Crystal; Space group; Functional; Cell volume (Z = 1) [Å³]
Sr4AuN2Cl; P2/m; r2SCAN meta-GGA; 189.9